Computed values

r2SCAN gives KAc(SO4)2 [No. 111] a magnetic moment per formula unit of 0.00 μB. PBE gives CrWN2 [P-6m2] (remark: another spin order may be lower) a magnetic moment per formula unit of 1.45 μB. r2SCAN+rVV10 gives AgSb2F12 [No. 2] (remark: the magnetic order is undecided) a magnetic moment per formula unit of 1.00 μB. r2SCAN gives CsSi2O4(OH) [No. 12] a magnetic moment per formula unit of 0.00 μB. r2SCAN predicts that ScTc [No. 221] (remark: the magnetic order is undecided) has a magnetic moment per formula unit of 0.00 μB. r2SCAN+rVV10 gives Tl3PaU2Te6 [No. 12] a magnetic moment per formula unit of 0.00 μB. r2SCAN gives SrCo2V2O8 [R-3] a magnetic moment per formula unit of 0.00 μB. r2SCAN+rVV10 predicts that tetragonal BaO2 has a magnetic moment per formula unit of 0.00 μB.